DFT results

When Co2MnGe(110)/PaIr3(110) is calculated with r2SCAN+rVV10, the interfacial work of separation is 4.62 J m-2, the shortest interatomic distance across the interface is 2.51 Å and the contact potential difference Φ(Co2MnGe) − Φ(PaIr3) is 0.18 eV. We ran r2SCAN+rVV10 on ThRh3(100)/SrNbO3(010) and found that its interfacial work of separation is 3.54 J m-2, its shortest interatomic distance across the interface is 2.18 Å and its contact potential difference Φ(ThRh3) − Φ(SrNbO3) is 2.90 eV. When I4/mcm Fe2B(101) on I-42d CuPN2(110) is calculated with r2SCAN+rVV10 (remark: this method failed a lab check: work of separation), the interfacial work of separation is 2.74 J m-2. We ran r2SCAN+rVV10 on Pmmn Cu3Al(001) on P-3m1 SrZn2P2(10-11) (remark: this method failed a lab check: work of separation) and found that its interfacial work of separation is 1.19 J m-2. We ran r2SCAN+rVV10 on baddeleyite-structured HfO2(111) covered by Ir(111) (remark: this method failed a lab check: a work of adhesion's change between two substrates) and found that its interfacial work of separation is 1.40 J m-2, its work of adhesion W_ad (at most 2γ_metal) is 1.40 J m-2 and its wetting angle θ is 121 °. When TaNi2(001)/ScPd3(100) is calculated with r2SCAN+rVV10, the interfacial work of separation is 3.82 J m-2, the shortest interatomic distance across the interface is 2.36 Å and the contact potential difference Φ(TaNi2) − Φ(ScPd3) is 0.452 eV. When P6/mmm SrAg5(0001) on Fddd TiSi2(010) is calculated with r2SCAN+rVV10, the interfacial work of separation is 1.97 J m-2, the shortest interatomic distance across the interface is 2.49 Å and the contact potential difference Φ(SrAg5) − Φ(TiSi2) is -0.131 eV. When Fm-3m Cu(100) on P41212 TeO2(101), fit 2 is calculated with r2SCAN+rVV10 (remark: this method failed a lab check: work of separation), the interfacial work of separation is 0.982 J m-2. We ran r2SCAN+rVV10 on P4/mmm TiAl(110) on Fm-3m Li2S(111) (remark: this method failed a lab check: work of separation) and found that its interfacial work of separation is 0.516 J m-2. When Ti2N(101) covered by Na(110) is calculated with r2SCAN+rVV10, the interfacial work of separation is 1.11 J m-2, the work of adhesion W_ad (at most 2γ_metal) is 0.53 J m-2, the wetting angle θ is 0 ° and the interfacial spacing d is 2.26 Å. When KO(010)/BaSnO3(100) is calculated with r2SCAN+rVV10, the interfacial work of separation is 1.73 J m-2, the shortest interatomic distance across the interface is 2.15 Å and the dipole-induced potential shift at the interface is -2.22 eV. We ran r2SCAN+rVV10 on I4/mmm Hf3Te2(001) on Pm-3m Ni3Ge(100) and found that its interfacial work of separation is 2.23 J m-2, its shortest interatomic distance across the interface is 2.53 Å and its contact potential difference Φ(Hf3Te2) − Φ(Ni3Ge) is -1.06 eV. We ran r2SCAN+rVV10 on In(110)/B6O(01-12) (remark: this method failed a lab check: work of separation) and found that its interfacial work of separation is 2.14 J m-2. When BaSiN2(010)/ThO2(110) is calculated with r2SCAN+rVV10, the interfacial work of separation is 0.869 J m-2, the shortest interatomic distance across the interface is 2.64 Å and the dipole-induced potential shift at the interface is -0.870 eV. We ran r2SCAN+rVV10 on TiC(100)/AuSn4(010) and found that its interfacial work of separation is 1.58 J m-2, its shortest interatomic distance across the interface is 2.14 Å and its contact potential difference Φ(TiC) − Φ(AuSn4) is 0.23 eV. We ran r2SCAN+rVV10 on P-4m2 Si3Ge(112) [diamond structure (110)] on I4/m CsAgO(110) and found that its interfacial work of separation is 0.62 J m-2, its shortest interatomic distance across the interface is 1.66 Å and its dipole-induced potential shift at the interface is 2.85 eV.